{"compound": "Sr2RhGe2", "space_group": "C2/m, No. 12", "method": "r²SCAN", "average volume per atom [Å³ per atom]": 25}
{"compound": "ScRhGe", "space_group": "Pnma, No. 62", "method": "r²SCAN", "real part of the dielectric constant at a wavelength of 633 nm": 8.3, "ε2 at 633 nm": 16}
{"compound": "HgIn4P4S", "space_group": "Cm, No. 8", "method": "HSE06", "computed band gap Eg [eV]": 1.3}
{"compound": "Ni3Ag3O4", "space_group": "R-3m, No. 166", "method": "MN15-L", "density of states within about 0.2 eV of the Fermi energy [states/eV per atom]": 0.592, "DOS spin polarization near EF [%]": -97.01, "max. atomic spin moment ms [Bohr magnetons]": 1.377}
{"compound": "Sc3Cu4Ge2Si2", "space_group": "Immm", "method": "r²SCAN", "electrical resistivity at 300 K [μΩ·cm]": 16}
{"compound": "Fr4HgBi2", "space_group": "R-3m", "method": "r2SCAN+rVV10 shifted to the HSE06 gap", "ordinary refractive index at 589 nm": 2.83, "n (E ∥ c, λ = 589 nm)": 4.81}
{"compound": "RbK2Cu2Cl6", "space_group": "C2/m, No. 12", "method": "r2SCAN+U+rVV10", "average volume per atom [Å³ per atom]": 29}
{"compound": "Cu2CdSiSe3S", "space_group": "Cm", "method": "r²SCAN", "splitting of the top two valence bands [eV]": 0.00}
{"compound": "SrGa2Te2Se2", "space_group": "Cccm, No. 66", "system": "for T = 300 K", "method": "r2SCAN+rVV10", "lattice thermal conductivity along the a axis [W/mK]": 2.5, "κL along b [W/mK]": 1.2, "lattice thermal conductivity along the c axis [W/mK]": 1.1}
{"compound": "BaCuSF", "space_group": "P4/nmm, No. 129", "method": "r²SCAN", "ΔHf [eV atom⁻¹]": -2.3}
{"compound": "Y2NiIr3Si4", "space_group": "P-4m2, No. 115", "method": "r²SCAN", "Y 4d partial density of states at the Fermi level per eV per Y atom": 0.63, "Ni 3d partial density of states at the Fermi level per eV per Ni atom": 0.44, "Ir 5d partial density of states at the Fermi level per eV per Ir atom": 0.43, "Si 3p partial density of states at the Fermi level per eV per Si atom": 0.32}
{"compound": "Rb2Se3(010) deposited on AlAs(100)", "method": "r2SCAN+rVV10 with HSE06 band edges", "valence-band edge of Rb2Se3 above that of AlAs [eV]": -0.20, "conduction-band edge of Rb2Se3 above that of AlAs [eV]": -0.64}
{"compound": "BiAl2S4", "space_group": "P4/nnc, No. 126", "method": "r2SCAN + SOC", "ratio of a-axis electrical conductivity to relaxation time at 900 K without doping [×10¹⁸ per Ω m s]": 2.4e-05, "conductivity-to-relaxation-time ratio (undoped, c direction, 900 K) [×10¹⁸ per Ω m s]": 3.4e-05}
{"compound": "C12H10AgN5O3", "space_group": "P-1, No. 2", "method": "r2SCAN+rVV10 shifted to the HSE06 gap", "direct absorption onset at α = 1 μm⁻¹ [eV]": 3.91, "computed absorption onset relative to the band gap [eV]": 0.02, "direct absorption onset at α = 10 μm⁻¹ [eV]": 4.25, "direct contribution to the absorption coefficient at 589 nm [per μm]": 0.00, "theoretical maximum power conversion efficiency of a 0.5 μm thick solar cell from direct absorption [%]": 0.1}
{"compound": "ζ-Fe2N-type V2C", "system": "(121)-oriented surface", "method": "LDA", "specific surface energy [J/m²]": 3.5}
{"compound": "ordered Rb2S0.5Se0.5", "space_group": "R-3m, No. 166", "system": "(11-20)-oriented surface, 5.5 Å thin film", "method": "r²SCAN", "E_vac − E_VBM [eV]": 3.2}
{"compound": "Cs3SrCd2Cl9", "space_group": "P-3m1, No. 164", "method": "HSE06", "computed band gap Eg [eV]": 4.6}
{"compound": "Sc3Ni2Zn", "space_group": "P4/mmm", "method": "SevenNet-l3i5 (machine-learned potential)", "lowest optical phonon frequency at Γ (imaginary shown as negative) [cm⁻¹]": 69.11}
{"compound": "LaHCl2", "space_group": "P63/mmc, No. 194", "method": "BSE on r2SCAN", "linear dichroism at the Cl 1s absorption edge [Mb]": 0.06, "energy of the first Cl K-edge peak below the conduction band minimum (BSE) [eV]": 0.2}
{"compound": "Fe5Ni", "space_group": "P4/mmm, No. 123", "method": "rev-vdW-DF2", "remark": "not the ground state; doubtful: it includes the strain energy of another functional's geometry", "ΔHf [eV atom⁻¹]": 0.1}
{"compound": "Ca2MgPt2", "space_group": "Immm, No. 71", "method": "r²SCAN", "remark": "metallic, and in good metals electrons carry most of the heat", "electronic part of the thermal conductivity at 300 K derived from the electrical resistivity via the W–F law [W/mK]": 78, "K/G": 2.25, "longitudinal elastic wave velocity (vl) [km s⁻¹]": 4.00, "transverse elastic wave velocity vt [km s⁻¹]": 2.11, "Debye velocity [km s⁻¹]": 2.36, "Debye temperature TD [K]": 251, "amorphous limit of the lattice thermal conductivity [W/mK]": 0.58}
{"compound": "CrMn3Te8", "space_group": "R-3m, No. 166", "system": "freestanding sheet, N = 2 layers", "method": "rVV10", "E_vac − EF [eV]": 4.9}
{"compound": "amorphous Si35C11N33H21 (2.278 g/cm3)", "method": "r2SCAN+rVV10", "remark": "a learned potential made the glass", "high-frequency dielectric constant ε∞": 4.14, "total static dielectric constant": 7.12}
{"compound": "a-HfO2 with a largely disordered NiZr overlayer", "method": "r²SCAN", "remark": "a learned potential made the glass; this method failed its lab check", "eWF [eV]": 3.731}